Simulation summary

ZnFe3S4 (space group P-43m) by WC (remark: not the ground state; doubtful) -> unit-cell volume 119.8 Å³, number of formula units Z 1
B2Al3N3P2 (space group R3m, No. 160) by DFT (r2SCAN) -> unit-cell volume (hexagonal axes, 30 atoms) 340.7 Å³
Y3RhGa3Si2 (space group P-62m) by SevenNet-0 (machine-learned potential) -> unit-cell volume (Z = 1) 174.7 Å³
RbNa2Sn2I7 (space group Imm2, No. 44) by r2SCAN+rVV10 -> unit-cell volume (Z = 2) 970.1 Å³
TiIrSi2 (space group P4/mmm, No. 123) by MACE-MPA-0 (machine-learned potential) (remark: doubtful: it relaxed to a cell whose proportions differ from the given one's by over 8%) -> unit-cell volume 53.73 Å³, number of formula units Z 1, volume per atom 13.43 Å³
ScSeCl7 (space group P1) by r2SCAN+D3(BJ) -> unit-cell volume 506.0 Å³, number of atoms in the cell 18
Na2MgCoF7 (space group Imma, No. 74) by r2SCAN+U -> unit-cell volume (Z = 4) 536.8 Å³
Sc4Si2N (space group I4/mmm, No. 139) by DFT (r2SCAN) -> unit-cell volume 254.0 Å³, number of atoms in the cell 14